Calculated properties

Compound & Symmetry & System & Functional & Remark & Result \\
\hline
L12 UIr3 & - & - & r2SCAN & - & D_calc 20.68 g cm⁻³; E_hull (compound itself excluded from the hull) -110 meV/atom; atomisation energy per atom 7.38 eV/atom; N(E_F) 0.97 per eV per atom \\
Ta0.77Ga0.18Nb0.05Ox glass & - & - & r2SCAN+rVV10 & a learned potential made the glass & material density 6.860 g cm⁻³; E 82.167 GPa; mean cation coordination number 5.417; average bond length 1.950 Å; E_form -2.864 eV/atom \\
TaPdPtNi & P4/mmm & 2 + 2 superlattice & r2SCAN & - & D_calc 15.61 g cm⁻³; nearest-neighbor distance averaged over all atoms 2.711 Å; unit cell dimension a 3.834 Å; cell length c 15.67 Å; average bond length from Pt to its 12 closest atoms 2.730 Å; average bond length from Pd to its 12 closest atoms 2.731 Å \\
URhGa & P-62m & - & r2SCAN & - & D_calc 12.1 g cm⁻³ \\
La3ZnO & Cmcm & - & r2SCAN & - & D_calc 6.57 g cm⁻³; atomisation energy per atom 4.55 eV/atom; N(E_F) 0.691 per eV per atom \\
Cr2MnCo5 & I4/mmm & - & r2SCAN & - & D_calc 7.96 g cm⁻³ \\
aluminum hafnium oxynitride glass (Al0.69Hf0.31O1.204N0.301) & - & - & r2SCAN+rVV10 & a learned potential made the glass & material density 5.658 g cm⁻³; E 158.597 GPa; mean cation coordination number 5.004; average bond length 1.944 Å; E_form -2.951 eV/atom \\
NdRu2O5 & Pnma & - & r2SCAN & - & D_calc 7.68 g cm⁻³; E_hull (compound itself excluded from the hull) 35 meV/atom; N(E_F) 0.17 per eV per atom \\
KTlBiF6 & Pc & - & r2SCAN & - & D_calc 6.21 g cm⁻³; E_hull (compound itself excluded from the hull) 22 meV/atom; atomisation energy per atom 3.68 eV/atom \\
BaMgTe2 & Pnma & - & r2SCAN & - & D_calc 4.88 g cm⁻³; E_hull (compound itself excluded from the hull) 48 meV/atom; atomisation energy per atom 3.62 eV/atom \\
Sn0.6Zn0.33Al0.07Ox glass & - & - & r2SCAN+rVV10 & a learned potential made the glass & material density 6.21 g cm⁻³ \\
ScTi4N5 & I4/m & - & r2SCAN & - & D_calc 5.19 g cm⁻³; E_hull (compound itself excluded from the hull) 16 meV/atom; atomisation energy per atom 6.65 eV/atom; N(E_F) 0.40 per eV per atom \\
Mn2ZnN & Cmcm & - & r2SCAN & - & D_calc 6.69 g cm⁻³; E_hull (compound itself excluded from the hull) 16 meV/atom; atomisation energy per atom 3.57 eV/atom; N(E_F) 0.30 per eV per atom \\
Si0.72Y0.18Al0.1Ox glass & - & - & r2SCAN+rVV10 & a learned potential made the glass & material density 2.85 g cm⁻³ \\
HfGe & Fm-3m & - & r2SCAN & - & D_calc 10.50 g cm⁻³; atomisation energy per atom 5.81 eV/atom; N(E_F) 0.209 per eV per atom \\
La2BeO4 & P2_1/c & - & r2SCAN & - & D_calc 6.53 g cm⁻³; E_hull (compound itself excluded from the hull) 17 meV/atom; atomisation energy per atom 6.75 eV/atom \\
TaRhZn & P4/mmm & - & r2SCAN & - & D_calc 12.81 g cm⁻³; E_hull (compound itself excluded from the hull) 34 meV/atom; N(E_F) 0.42 per eV per atom \\
Ra3Hf8N12 & P321 & - & r2SCAN & - & D_calc 10.79 g cm⁻³; atomisation energy per atom 6.53 eV/atom; N(E_F) 0.126 per eV per atom \\
HfMn3Rh4 & Im-3m & - & r2SCAN & - & D_calc 10.58 g cm⁻³; E_hull (compound itself excluded from the hull) 9 meV/atom; atomisation energy per atom 5.38 eV/atom; N(E_F) 0.49 per eV per atom \\
Th2Sc & Immm & - & r2SCAN & - & D_calc 9.50 g cm⁻³; atomisation energy per atom 5.27 eV/atom; N(E_F) 1.542 per eV per atom \\
TaMoSi2N5 & R3m & - & r2SCAN & - & D_calc 7.03 g cm⁻³; atomisation energy per atom 6.29 eV/atom; N(E_F) 0.043 per eV per atom \\
silicon calcium oxynitride glass (Si0.95Ca0.05O0.743N0.805) & - & - & r2SCAN+rVV10 & a learned potential made the glass & material density 2.84 g cm⁻³ \\
LuZr3N4 & Pm-3m & - & PBEsol & - & D_calc 8.729 g cm⁻³; nearest-neighbor distance averaged over all atoms 2.289 Å; unit cell dimension a 4.579 Å; mean bond length between the Lu site and its 6 nearest neighbours 2.289 Å \\
amorphous Al40Hf36Ta24 oxide & - & - & r2SCAN+rVV10 & a learned potential made the glass & material density 7.07 g cm⁻³ \\
Hf2TaWNi2Si6 & Cm & - & r2SCAN & - & D_calc 9.333 g cm⁻³; nearest-neighbor distance averaged over all atoms 2.495 Å; unit cell dimension a 7.356 Å; lattice constant b 7.283 Å; cell length c 6.942 Å; β angle of the conventional unit cell 105.4 degrees \\
Au6AlP3 & P-3m1 & - & r2SCAN+rVV10 & - & D_calc 12.61 g cm⁻³; E_hull (compound itself excluded from the hull) 238 meV/atom; atomisation energy per atom 3.68 eV/atom; N(E_F) 0.33 per eV per atom \\
UNiB4 & I4/mmm & - & r2SCAN & - & D_calc 9.44 g cm⁻³ \\
ScTi2C2N & P3m1 & - & r2SCAN & - & D_calc 4.68 g cm⁻³; atomisation energy per atom 6.84 eV/atom; N(E_F) 0.118 per eV per atom \\
Si0.54Sr0.4Al0.06Ox glass & - & - & r2SCAN+rVV10 & a learned potential made the glass & material density 3.429 g cm⁻³; E 63.168 GPa; mean cation coordination number 5.159; average bond length 2.146 Å; E_form -3.178 eV/atom \\
Au5Ga & P2_1/m & - & r2SCAN & elastically unstable & D_calc 16.7 g cm⁻³ \\
PdS2O7 & P2_1/c & - & vdW-DF-cx & - & D_calc 3.03 g cm⁻³; E_hull (compound itself excluded from the hull) 42 meV/atom \\
Li2GeS3 & Imm2 & - & PBEsol & - & D_calc 2.516 g cm⁻³; nearest-neighbor distance averaged over all atoms 2.267 Å; unit cell dimension a 3.686 Å; lattice constant b 11.51 Å; cell length c 5.684 Å; mean bond length between the Li site and its 4 nearest neighbours 2.413 Å \\